Computed values

| Formula | Theory | Remark | Result |
|---|---|---|---|
| NiSb(101̄0) [P6₃/mmc]/LaAlO₃(112̄0) [R3̄c] interface | r2SCAN+rVV10 | this method failed a lab check: work of separation | work of separation W_sep 0.70 J/m² |
| P63/m Si3N4(11-20) on Pm-3m SrTiO3(100), fit 2 | r2SCAN+rVV10 | - | work of separation W_sep 2.11 J/m²; shortest interatomic distance across the interface 1.62 Å; interface dipole barrier 1.48 eV |
| Mo(110) [Im3̄m]/Lu(0001) [P6₃/mmc] interface, fit 2 | r2SCAN+rVV10 | - | work of separation W_sep 3.82 J/m²; shortest interatomic distance across the interface 2.77 Å; CPD 1.22 eV |
| I4/mmm MoSi2(110) on F-43m AlAs(110) | r2SCAN+rVV10 | this method failed a lab check: work of separation | work of separation W_sep 1.54 J/m² |
| cubic perovskite-type SrVO₃(110)–Pb(111) interface | r2SCAN+rVV10 | - | work of separation W_sep 0.51 J/m²; work of adhesion (limited to the metal's work of cohesion) 0.51 J/m²; equilibrium wetting angle θ_eq 85 degrees; interface spacing 2.43 Å |
| P6422 TaSi2(0001) on Pnma CaZrO3(010), fit 2 | r2SCAN+rVV10 | this method failed a lab check: work of separation | work of separation W_sep 1.69 J/m² |
| P4/nmm BaHBr(001) on I-42d CuGaS2(110) | r2SCAN+rVV10 | - | work of separation W_sep 0.216 J/m²; shortest interatomic distance across the interface 2.63 Å; interface dipole barrier -0.142 eV |
| F-43m ZnTe(100) on I-42d CdSnAs2(100), fit 3 | r2SCAN+rVV10 | - | ideal work of separation 1.31 J/m²; shortest interatomic distance across the interface 2.41 Å |
| Ir(001) on Bi2O3(−101) (bismite structure) | r2SCAN+rVV10 | this method failed a lab check: a work of adhesion's change between two substrates | work of separation W_sep 1.60 J/m²; work of adhesion (limited to the metal's work of cohesion) 1.60 J/m²; equilibrium wetting angle θ_eq 123 degrees |
| TiN(100) [Fm3̄m]/Al₅C₃N(0001) [P6₃/mmc] interface | r2SCAN+rVV10 | this method failed a lab check: work of separation | work of separation W_sep 1.33 J/m² |
| Ge(111) [Fd3̄m]/Al₂O₃(0001) [R3̄c] interface | r2SCAN+rVV10 | - | work of separation W_sep 0.788 J/m²; shortest interatomic distance across the interface 1.99 Å; interface dipole barrier 1.17 eV |
| Pm(0001) [P6₃/mmc]/MgS(100) [Fm3̄m] interface | r2SCAN+rVV10 | this method failed a lab check: work of separation | work of separation W_sep 1.13 J/m² |